First-principles data

When Cs2MgI2Cl2 (I4/mmm) is calculated with DFT (PBEsol), the cell volume V is 501.6 Å³ and the number of atoms in the cell is 14. We ran r2SCAN+D3(BJ) on HgBr2 (Cmc21) and found that its unit cell volume (Z = 4) is 386.8 Å³ and its volume per atom is 32.23 Å³. We ran r2SCAN meta-GGA on tetragonal Ca₃LaY₄C₁₆ (#107) and found that its unit cell volume is 717.5 Å³ and its number of atoms in the cell is 48. We ran r2SCAN meta-GGA on tetragonal ZrRu₄Al₃ (#123) and found that its unit cell volume (Z = 1) is 114.5 Å³. When cubic Al₄As₃P (#215) is calculated with PBEsol+D3, the cell volume is 178.4 Å³, the number of formula units Z is 1 and the volume per atom is 22.31 Å³. We ran DFT (PBE) on In2Ga3AlAs3P3 (P1) and found that its conventional cell volume (12 atoms) is 287.6 Å³ and its volume per atom is 23.97 Å³. When cubic Pb₂CoNbO₆ (#225) is calculated with HSE06 hybrid DFT, the conventional cell volume is 474.5 Å³, the number of formula units Z is 4 and the volume per atom is 11.86 Å³. When orthorhombic RaTiO₃ (#38) is calculated with r2SCAN meta-GGA, the cell volume V is 139.6 Å³, the number of formula units Z is 2 and the volume per atom is 13.96 Å³. We ran N12 on monoclinic PdSi (#12) and found that its cell volume V is 234.8 Å³, its number of atoms in the cell is 16 and its volume per atom is 14.67 Å³. When orthorhombic Li₂AgF₅ (#63) is calculated with DFT (PBE), the volume of the unit cell (32 atoms) is 463.2 Å³. We ran r2SCAN meta-GGA on hcp Hf (#194) and found that its unit cell volume is 44.71 Å³, its number of atoms in the cell is 2 and its volume per atom is 22.35 Å³. We ran PBE0 on tetragonal SrHfO₃ (#99) and found that its unit cell volume (5 atoms) is 70.05 Å³ and its volume per atom is 14.01 Å³. When rock-salt BaS (Fm-3m) is calculated with r2SCAN meta-GGA, the volume of the unit cell (8 atoms) is 264.8 Å³ and the volume per atom is 33.10 Å³. We ran r2SCAN+rVV10 on WTeSe3I (P-1) and found that its volume of the conventional unit cell (Z = 2) is 339.4 Å³. When hexagonal Ti₄AlC₂S (#187) is calculated with WC, the unit cell volume (8 atoms) is 104.3 Å³ and the volume per atom is 13.03 Å³. When trigonal Li₂Zn₃P₂H₂ (#156) is calculated with r2SCAN meta-GGA, the cell volume V (Z = 8) is 1246 Å³. When monoclinic Fe₆AlGa₂B₆ (#12) is calculated with r2SCAN meta-GGA, the conventional cell volume is 273.5 Å³ and the number of atoms in the cell is 30. We ran r2SCAN+rVV10 on orthorhombic RbAlH₂ (#63) and found that its cell volume (16 atoms) is 333.8 Å³. When monoclinic TiVO₄ (#7) is calculated with DFT (PBE), the volume of the unit cell is 125.2 Å³ and the number of atoms in the cell is 12. We ran r2SCAN meta-GGA on ThTi2Fe9 (R-3m) and found that its unit-cell volume (hexagonal axes, Z = 3) is 512.3 Å³. We ran r2SCAN meta-GGA on orthorhombic Mn₃Fe (#71) and found that its cell volume V is 100.6 Å³ and its number of formula units Z is 2. When Ba2LiMgAu4Zn4 (C2/m) is calculated with r2SCAN+rVV10, the unit cell volume (24 atoms) is 523.9 Å³. We ran DFT (PBE) on rhombohedral Ba₃Ta₂O₈ (#148) and found that its cell volume (hexagonal axes) is 701.6 Å³ and its number of formula units Z is 3. We ran DFT-LDA on monoclinic Al₂Ge₂O₇ (#12) and found that its conventional cell volume is 228.4 Å³ and its number of formula units Z is 2. When NbMo2S3Se3 (P3m1) is calculated with r2SCAN+D3(BJ), the cell volume V is 174.7 Å³ and the number of atoms in the cell is 9. When HfClF3 (P21/m) is calculated with rev-vdW-DF2, the unit cell volume (Z = 2) is 172.4 Å³. We ran DFT (PBEsol) on pyrochlore Bi2Sn2O7 (Fd-3m) and found that its cell volume (Z = 8) is 1201 Å³. We ran r2SCAN+D3(BJ) on hexagonal Ta₂WTiSe₈ (#187) and found that its unit cell volume (12 atoms) is 261.3 Å³. We ran vdW-DF2 on bytízite (Cu₃SbSe₃) and found that its unit cell volume is 682.6 Å³ and its number of atoms in the cell is 28. We ran r2SCAN+U on trigonal Mg₂MnO₃ (#164) and found that its unit cell volume (6 atoms) is 59.16 Å³. When orthorhombic In₃PAsSb (#44) is calculated with DFT (PBEsol), the cell volume V is 350.8 Å³ and the number of formula units Z is 2. When orthorhombic Mg₅Ag₃ (#65) is calculated with HSE06 hybrid DFT, the unit cell volume is 307.5 Å³ and the number of formula units Z is 2.